At the DFT (r2SCAN) level, Hf$_3$Zr$_3$Al$_2$ (R32, no. 155) shows a shear modulus μ of 57.8 GPa, a Young's modulus (Y) of 147 GPa, a Poisson's ratio of 0.27, a crystal density of 8.58 g/cm³, a bulk modulus of 105 GPa and a universal anisotropy of 0.19.

At the DFT (r2SCAN) level, TiNb10 (C2/m) shows an elastic stiffness C44 of 31.7 GPa, an elastic stiffness C55 of 41.7 GPa, an elastic stiffness C66 of 39.1 GPa, an elastic stiffness C15 of 10.1 GPa, an elastic stiffness C25 of -20.5 GPa and an elastic stiffness C35 of 8.7 GPa.

At the r2SCAN + SOC level, p-type conduction in BaAg$_2$SnTeS$_3$ (P1, no. 1) (remark: The undoped crystal's own electrons and holes change the coefficient by 10 μV/K or more up to 10¹⁸ per cm³ at 900 K, and the second set's often at heavier doping and lower temperature too. Those values hang on the gap, and on giving electrons and holes the same relaxation time. r2SCAN usually makes a gap too narrow. HSE06 gives these bands a gap of 1.31 eV) shows a thermoelectric power (TEP) at 900 K with doping of 1e+18 per cubic centimetre of 466 uV/K, a thermoelectric power (TEP) at 900 K with doping of 1e+19 per cubic centimetre of 356 uV/K and a thermoelectric power (TEP) at 900 K with doping of 1e+20 per cubic centimetre of 174 uV/K.

According to DFT (r2SCAN), AuSc5Se4 (I4/m) has a DOS(E$_F$) (with SOC) of 0.35 per eV per atom.